Q: What does DFT-r2SCAN give for hexagonal Cs2Sc18S21 in P-62m?
A: The unit cell volume is 835.2 Å³, the number of formula units Z is 1 and the volume per atom is 20.37 Å³.